Simulation summary

Ta4WGa3C (space group P6322) by r²SCAN, intrinsic part, bands filled at 300 K -> σSH (r2SCAN) -1317 ħ/e S/cm, unconventional spin Hall conductivity (r²SCAN, spin polarisation along the spin flow) 185 ħ/e S/cm